First-principles data

HSE06 hybrid DFT run on Ba3Gd4O9 (space group #146) finished: theoretical largest eigenvalue gap in the neighborhood of the Fermi level = 4.471 eV, theoretical energy separation between the highest filled and lowest empty states = 4.471 eV, maximum spin magnetic moment on a single atom = 6.919 μ_B